Compound; Symmetry; Functional; Remark; Result
Sr8Ga2Ge; C2/m, no. 12; r2SCAN; -; "E above hull 50 meV per atom; E_coh 2.49 eV per atom; density of states at the Fermi level 0.39 per eV per atom; unenhanced Sommerfeld coefficient γ 10.0 mJ/(mol K²); D_calc 3.64 g/cc"
SrCa2YPt; P4/mmm; r2SCAN; -; "E above hull 84 meV per atom; E_coh 3.63 eV per atom; density of states at the Fermi level 0.59 per eV per atom; unenhanced Sommerfeld coefficient γ 6.95 mJ/(mol K²); D_calc 4.13 g/cc; ΔEf with SOC -0.459 eV per atom"
Ag2BiO3; Pnna; r2SCAN; -; "E above hull 13 meV per atom; E_coh 3.39 eV per atom; density of states at the Fermi level 0.06 per eV per atom; unenhanced Sommerfeld coefficient γ 0.78 mJ/(mol K²); D_calc 8.57 g/cc; ΔEf with SOC -0.546 eV per atom"
MnRuSn4; I422, no. 97; r2SCAN; -; "E above hull 40 meV per atom; E_coh 3.83 eV per atom; density of states at the Fermi level 0.44 per eV per atom; unenhanced Sommerfeld coefficient γ 6.18 mJ/(mol K²); D_calc 8.71 g/cc; ΔEf with SOC -0.065 eV per atom"
Sc12Co6Sn; Im-3, no. 204; r2SCAN; -; "E above hull 37 meV per atom; E_coh 4.47 eV per atom; density of states at the Fermi level 0.41 per eV per atom; unenhanced Sommerfeld coefficient γ 18.2 mJ/(mol K²); D_calc 4.64 g/cc; ΔEf with SOC -0.262 eV per atom"
Pd2PtGa; P4/mmm, no. 123; r2SCAN; -; "E above hull 47 meV per atom; E_coh 4.63 eV per atom; density of states at the Fermi level 0.90 per eV per atom; unenhanced Sommerfeld coefficient γ 8.48 mJ/(mol K²); D_calc 13.45 g/cc; ΔEf with SOC -0.443 eV per atom"
La4CoZn2; P2_1/m, no. 11; r2SCAN; -; "E above hull 67 meV per atom; E_coh 3.49 eV per atom; density of states at the Fermi level 0.83 per eV per atom; unenhanced Sommerfeld coefficient γ 13.65 mJ/(mol K²); D_calc 6.45 g/cc"
NdPdScTe3; P2_1/m, no. 11; r2SCAN+rVV10; 4f levels left out; "E above hull 0.0 meV per atom; density of states at the Fermi level 0.06 per eV per atom; unenhanced Sommerfeld coefficient γ 0.90 mJ/(mol K²); D_calc 7.09 g/cc; ΔEf with SOC -1.363 eV per atom"
CeCm4N5; R-3m, no. 166; r2SCAN; -; "E above hull 0.0 meV per atom; E_coh 5.90 eV per atom; density of states at the Fermi level 0.20 per eV per atom; unenhanced Sommerfeld coefficient γ 0.58 ×10⁻⁴ k_B/K per atom; D_calc 12.41 g/cc; total magnetization 27.48 μB per formula unit"
SrY3In2; Pmc2_1, no. 26; r2SCAN; -; "E above hull 56 meV per atom; E_coh 3.60 eV per atom; density of states at the Fermi level 0.52 per eV per atom; unenhanced Sommerfeld coefficient γ 7.38 mJ/(mol K²); D_calc 5.36 g/cc"
YMg30VO32; P4/mmm, no. 123; r2SCAN+U; -; "E above hull 75 meV per atom; density of states at the Fermi level 0.03 per eV per atom; unenhanced Sommerfeld coefficient γ 3.8 mJ/(mol K²); D_calc 3.71 g/cc"
Fe3V(PO4)6; R3; r2SCAN+U; -; "E above hull 130 meV per atom; density of states at the Fermi level 0.27 per eV per atom; unenhanced Sommerfeld coefficient γ 22.1 mJ/(mol K²); D_calc 2.95 g/cc"
La4P3O4; Amm2, no. 38; r2SCAN; -; "E above hull 0.0 meV per atom; E_coh 6.15 eV per atom; density of states at the Fermi level 0.07 per eV per atom; unenhanced Sommerfeld coefficient γ 1.8 mJ/(mol K²); D_calc 5.22 g/cc"
Ca3Zn4Ge4; Immm, no. 71; r2SCAN; -; "E above hull 9 meV per atom; E_coh 3.02 eV per atom; density of states at the Fermi level 0.23 per eV per atom; unenhanced Sommerfeld coefficient γ 5.8 mJ/(mol K²); D_calc 4.98 g/cc"
Sr2PtSn3; Cm, no. 8; r2SCAN; -; "E above hull 72 meV per atom; E_coh 3.91 eV per atom; density of states at the Fermi level 0.30 per eV per atom; unenhanced Sommerfeld coefficient γ 4.26 mJ/(mol K²); D_calc 7.32 g/cc; ΔEf with SOC -0.721 eV per atom"
Y3ScSe4; Cmmm, no. 65; r2SCAN; -; "E above hull 20 meV per atom; E_coh 5.26 eV per atom; density of states at the Fermi level 0.52 per eV per atom; unenhanced Sommerfeld coefficient γ 9.84 mJ/(mol K²); D_calc 5.65 g/cc"